Simulation summary

ZnTbB5O10 (P21/c) by DFT (r2SCAN) (remark: 4f levels left out) -> energy above the ground-state hull 3 meV/atom, density 4.80 g/cm3